Simulation summary

crystal, space group, method, depth of absorption at 30.4 nm by TDDFT [nm], depth of absorption at 58.4 nm by TDDFT [nm], reflectance at 30.4 nm by TDDFT [%], reflectance at 58.4 nm by TDDFT [%]
hcp Al, -, r2SCAN meta-GGA, 514.6, 302.5, 0.15, 3.6
cubic PtBe, Pm-3m, r2SCAN meta-GGA, 16.0, 5.9, 1.23, 27.2